Computed values

Ni3Ge2 (Cmcm) by r²SCAN → energy above the convex hull 44 meV/atom, E_coh per atom 4.57 eV/atom, electronic density of states at the Fermi level N(E_F) 0.39 per eV per atom, band-structure Sommerfeld coefficient γ_band 4.65 mJ/(mol K²), mass per unit volume 8.35 g/cc
Dy2Co3Si5 (Ibam, No. 72) by r²SCAN → energy above the convex hull 0.0 meV/atom, electronic density of states at the Fermi level N(E_F) 0.46 per eV per atom, band-structure Sommerfeld coefficient γ_band 10.8 mJ/(mol K²), mass per unit volume 7.31 g/cc, total magnetic moment μ_tot excluding 4f electrons 0.61 μB per formula unit